- tetragonal LaCo2Al9 (space group No. 141): r2SCAN meta-GGA La 5d electron count per atom (filled states) 2.4, mean energy of the filled lanthanum 5d states measured from the Fermi level -2.70 eV, La 4f electron count per atom (filled states) 0.2, mean energy of the filled lanthanum 4f states measured from the Fermi level -1.57 eV, Co 3d electron count per atom (filled states) 8.1, mean energy of the filled cobalt 3d states measured from the Fermi level -1.93 eV